DFT results

| Formula | Space group | Theory | Electronic DOS in a window of about ±0.4 eV centered on the Fermi energy [states/eV per atom] |
|---|---|---|---|
| Pt6Ga8Ge | R-3, no. 148 | SG4 | 0.219 |